{"formula": "BaCuBiTe3", "sg": "P21/m", "xc": "PBEsol", "unit cell volume (12 atoms) [Å³]": 389.4}
{"formula": "hexagonal Tb2Fe9Ni3As7", "sg": "#174", "xc": "PBE", "unit cell volume [Å³]": 288.3, "number of atoms in the cell": 21}
{"formula": "monoclinic BiSeS", "sg": "#12", "xc": "PBE+D3(BJ)", "unit cell volume (24 atoms) [Å³]": 596.6}
{"formula": "tetragonal Mg4AuIn2", "sg": "#139", "xc": "r2SCAN+rVV10", "unit cell volume (14 atoms) [Å³]": 294.8}